1. Y2Pd2Ge [C2/c, monoclinic]: DFT (r2SCAN) permittivity at 633 nm (ε1) -0.26, permittivity at 633 nm (ε2) 18
2. CaCuGe3 [P2/m]: DFT (r2SCAN) permittivity at 633 nm (ε1) 3.1, permittivity at 633 nm (ε2) 18
3. Sc2NbRu3 [Cmmm]: DFT (r2SCAN) permittivity at 633 nm (ε1) 8.7, permittivity at 633 nm (ε2) 26
4. CaPtCuGe2 [I-4m2, tetragonal]: DFT (r2SCAN) permittivity at 633 nm (ε1) -2.8, permittivity at 633 nm (ε2) 9.3
5. CsBeP [P4/nmm, tetragonal]: r2SCAN+rVV10 permittivity at 633 nm (ε1) 4.9, permittivity at 633 nm (ε2) 1.4
6. Ni6In2C [Fm-3m, cubic]: DFT (r2SCAN) permittivity at 633 nm (ε1) -2.7, permittivity at 633 nm (ε2) 13
7. ScRh2Si [I4/mmm]: DFT (r2SCAN) permittivity at 633 nm (ε1) 8.8, permittivity at 633 nm (ε2) 14
8. BaAg3In2 [Cmcm, orthorhombic]: DFT (r2SCAN) permittivity at 633 nm (ε1) -6.3, permittivity at 633 nm (ε2) 14
9. Pd6SnSbTe [I4mm]: DFT (r2SCAN) permittivity at 633 nm (ε1) -11, permittivity at 633 nm (ε2) 20
10. BaGa2Sn3 [P6/mmm]: DFT (r2SCAN) permittivity at 633 nm (ε1) -23, permittivity at 633 nm (ε2) 20
11. Y8Si3AsTe4 [R-3m]: r2SCAN+rVV10 permittivity at 633 nm (ε1) 6.7, permittivity at 633 nm (ε2) 11
12. CaRuIrC2 [I-4m2, tetragonal]: DFT (r2SCAN) permittivity at 633 nm (ε1) 7.9, permittivity at 633 nm (ε2) 13
13. Zr2MnFe3 [R-3m, rhombohedral]: DFT (r2SCAN) permittivity at 633 nm (ε1) -0.60, permittivity at 633 nm (ε2) 29
14. Sc6PtCu5 [Cmmm, orthorhombic]: DFT (r2SCAN) permittivity at 633 nm (ε1) -4.1, permittivity at 633 nm (ε2) 7.5
15. TaMoZn4 [F-43m, cubic]: DFT (r2SCAN) permittivity at 633 nm (ε1) 8.5, permittivity at 633 nm (ε2) 21
16. CaRh2GaGe [I4mm, tetragonal]: DFT (r2SCAN) permittivity at 633 nm (ε1) -0.75, permittivity at 633 nm (ε2) 18
17. Ba2Pd5P [I4mm, tetragonal]: DFT (r2SCAN) permittivity at 633 nm (ε1) 2.9, permittivity at 633 nm (ε2) 17
18. RhIrPt2 [I-4m2, tetragonal]: DFT (r2SCAN) permittivity at 633 nm (ε1) -30, permittivity at 633 nm (ε2) 30
19. Mn3Ni [P6_3/mmc, hexagonal]: DFT (r2SCAN) permittivity at 633 nm (ε1) 3.6, permittivity at 633 nm (ε2) 26
20. Ta5NbC6 [C2/m, monoclinic]: DFT (r2SCAN) permittivity at 633 nm (ε1) -8.5, permittivity at 633 nm (ε2) 9.2
21. Y3Mg3RhPd2 [P-62m, hexagonal]: DFT (r2SCAN) permittivity at 633 nm (ε1) -7.9, permittivity at 633 nm (ε2) 12
22. Ir4SnBi12 [Im-3, cubic]: r2SCAN+rVV10 permittivity at 633 nm (ε1) 1.2, permittivity at 633 nm (ε2) 31
23. RhVSe4 [Cm, monoclinic]: r2SCAN+rVV10 permittivity at 633 nm (ε1) 13, permittivity at 633 nm (ε2) 15
24. Ca4Ag2AuZn [R-3m, rhombohedral]: DFT (r2SCAN) permittivity at 633 nm (ε1) -4.0, permittivity at 633 nm (ε2) 5.6